Simulation summary

KTaMoO6 (Cmm2) | r2SCAN | density 5.65 g/cm³ | energy above competing phases 60 meV/atom | cohesive energy 6.02 eV/atom
Ti3Ni16Ru4P6 (Cm) | r2SCAN | density 8.09 g/cm³ | energy above competing phases 4 meV/atom | cohesive energy 5.17 eV/atom | states at Fermi level 0.51 per eV per atom
Zr2Zn3Al3 (Im-3m) | r2SCAN | density 5.75 g/cm³ | energy above competing phases -20 meV/atom | cohesive energy 3.81 eV/atom | states at Fermi level 0.24 per eV per atom
SrThBr₆ (P-31c, trigonal) | r2SCAN+rVV10 | density 4.26 g/cm³ | energy above competing phases 63 meV/atom | cohesive energy 4.24 eV/atom